[r2SCAN+rVV10] Fr₂NaPmCl₆ (space group Fm3̄m): cell volume = 1269 Å³, number of formula units Z = 4
[rev-vdW-DF2] aluminum thiophosphate (space group P4̄2c): cell volume (12 atoms) = 287.6 Å³, volume per atom = 23.97 Å³
[PBEsol] Ga6SbN2As5 (space group Cm): cell volume (28 atoms) = 549.3 Å³, volume per atom = 19.62 Å³
[PBE+D3(BJ)] PbTiCSn (space group Pmm2): cell volume (Z = 1) = 86.77 Å³
[r2SCAN] BaCd(CO₃)₂ (space group P2₁/m): cell volume = 260.6 Å³, number of atoms in the cell = 20
[SevenNet-0 (machine-learned potential)] MgNiP (space group P6̄m2): cell volume = 44.58 Å³, number of atoms in the cell = 3, volume per atom = 14.86 Å³
[PBEsol] Ir₂Cu₃Al₃ (space group P3m1): cell volume = 113.0 Å³, number of atoms in the cell = 8
[r2SCAN] K₃PtO₄ (space group C2/m): cell volume = 311.8 Å³, number of atoms in the cell = 16, volume per atom = 19.49 Å³